Compound & Symmetry & System & Theory & Remark & Conduction-band effective mass [m₀] \\
\hline
AgScO₂ & P6₃/mmc & - & r2SCAN & - & 0.63 \\
AgC₂N₃ (silver(I) dicyanamide) & Pnma & +2.4% biaxial strain in the (100) plane & PBEsol & doubtful & 0.79 \\
Cu2Cd3P10 & R3m & - & r2SCAN & - & 0.29 \\
elpasolite Cs₂NaLuF₆ & - & - & r2SCAN & - & 0.46 \\